First-principles data

According to r²SCAN, SrAg3Cs4F12 [Im-3m] has a ħω_p of 1.47 eV, a Fermi velocity vF (rms) of 3.52 ×10⁵ m/s, a product of electrical resistivity ρ and carrier mean free path λ of 88.8 ×10⁻¹⁶ Ω m² and a transport spin polarization Pt of -99 %.
At the r²SCAN level, Al3Zn4La2Si [P-4m2] shows a ħω_p of 3.56 eV, a Fermi velocity vF (rms) of 5.95 ×10⁵ m/s, a product of electrical resistivity ρ and carrier mean free path λ of 25.4 ×10⁻¹⁶ Ω m², a lowest Drude plasma frequency of 2.49 eV, a maximum Drude plasma frequency of 3.98 eV and a product of resistivity and electron mean free path along the most favourable axis of 21.4 ×10⁻¹⁶ Ω m².
According to r²SCAN, PtPdSr6Ba2 [Fm-3m] has a ħω_p of 2.47 eV, a Fermi velocity vF (rms) of 4.51 ×10⁵ m/s, a product of electrical resistivity ρ and carrier mean free path λ of 37.8 ×10⁻¹⁶ Ω m² and a transport spin polarization Pt of -26 %.
According to r²SCAN, SnPt6Mg [P4/mmm] has a ħω_p of 4.32 eV, a Fermi velocity vF (rms) of 3.89 ×10⁵ m/s, a product of electrical resistivity ρ and carrier mean free path λ of 11.0 ×10⁻¹⁶ Ω m², a lowest Drude plasma frequency of 4.31 eV, a maximum Drude plasma frequency of 4.34 eV and a product of resistivity and electron mean free path along the most favourable axis of 11.0 ×10⁻¹⁶ Ω m².
At the r2SCAN+rVV10 level, Pd6Ba3Sb2As [P-3m1] shows a ħω_p of 2.24 eV, a Fermi velocity vF (rms) of 3.15 ×10⁵ m/s, a product of electrical resistivity ρ and carrier mean free path λ of 32.4 ×10⁻¹⁶ Ω m², a lowest Drude plasma frequency of 1.71 eV, a maximum Drude plasma frequency of 2.46 eV and a product of resistivity and electron mean free path along the most favourable axis of 27.6 ×10⁻¹⁶ Ω m².
At the r²SCAN level, Ta3Pt [Pm-3n] shows a ħω_p of 3.15 eV, a Fermi velocity vF (rms) of 2.41 ×10⁵ m/s and a product of electrical resistivity ρ and carrier mean free path λ of 13.5 ×10⁻¹⁶ Ω m².
According to r²SCAN, Ag2Sr3Ba2 [C2/m] has a ħω_p of 1.89 eV, a Fermi velocity vF (rms) of 2.79 ×10⁵ m/s, a product of electrical resistivity ρ and carrier mean free path λ of 42.0 ×10⁻¹⁶ Ω m², a lowest Drude plasma frequency of 1.78 eV, a maximum Drude plasma frequency of 1.95 eV and a product of resistivity and electron mean free path along the most favourable axis of 39.8 ×10⁻¹⁶ Ω m².
According to r²SCAN, Ga2Au4AgLa [R-3m] has a ħω_p of 4.88 eV, a Fermi velocity vF (rms) of 7.58 ×10⁵ m/s, a product of electrical resistivity ρ and carrier mean free path λ of 16.8 ×10⁻¹⁶ Ω m², a lowest Drude plasma frequency of 2.67 eV, a maximum Drude plasma frequency of 5.67 eV and a product of resistivity and electron mean free path along the most favourable axis of 12.8 ×10⁻¹⁶ Ω m².
According to r²SCAN, SnPtPdBa [R3m] has a ħω_p of 5.48 eV, a Fermi velocity vF (rms) of 7.49 ×10⁵ m/s, a product of electrical resistivity ρ and carrier mean free path λ of 13.3 ×10⁻¹⁶ Ω m², a lowest Drude plasma frequency of 1.72 eV, a maximum Drude plasma frequency of 6.60 eV and a product of resistivity and electron mean free path along the most favourable axis of 9.27 ×10⁻¹⁶ Ω m².
At the r²SCAN level, Cr2Y2Ge2C [C2/m] shows a ħω_p of 1.75 eV, a Fermi velocity vF (rms) of 2.61 ×10⁵ m/s, a product of electrical resistivity ρ and carrier mean free path λ of 44.4 ×10⁻¹⁶ Ω m², a lowest Drude plasma frequency of 1.30 eV, a maximum Drude plasma frequency of 2.02 eV and a product of resistivity and electron mean free path along the most favourable axis of 33.8 ×10⁻¹⁶ Ω m².
At the r2SCAN+rVV10 level, RbLiPaTe4 [P21/m] shows a ħω_p of 2.07 eV, a Fermi velocity vF (rms) of 5.89 ×10⁵ m/s, a product of electrical resistivity ρ and carrier mean free path λ of 70.1 ×10⁻¹⁶ Ω m², a lowest Drude plasma frequency of 0.02 eV, a maximum Drude plasma frequency of 3.58 eV and a product of resistivity and electron mean free path along the most favourable axis of 23.4 ×10⁻¹⁶ Ω m².
According to r²SCAN, GaCuNb4C2 [P-6m2] has a ħω_p of 2.87 eV, a Fermi velocity vF (rms) of 3.20 ×10⁵ m/s, a product of electrical resistivity ρ and carrier mean free path λ of 21.3 ×10⁻¹⁶ Ω m², a lowest Drude plasma frequency of 1.97 eV, a maximum Drude plasma frequency of 3.23 eV and a product of resistivity and electron mean free path along the most favourable axis of 16.6 ×10⁻¹⁶ Ω m².